We ran Boltzmann equation in the hybrid HSE06 on PtCu₂Y₂Sr₂BaO₁₀ in Cm (remark: without scattering by spins) and found that its lattice thermal conductivity anisotropy ratio κ_max/κ_min at 300 K (BTE, HSE06) is 1.56, its min. principal κ_L (300 K, BTE, HSE06) is 1.53 W m⁻¹ K⁻¹, its average lattice thermal conductivity at 300 K from the Boltzmann transport equation (HSE06) is 2.06 W m⁻¹ K⁻¹ and its directionally averaged HSE06 κ_L at 300 K with 50 nm grains is 1.6 W m⁻¹ K⁻¹.